First-principles data

1. Sc₆AsSe₅ in C2/m: r2SCAN theoretical band gap 0.00 eV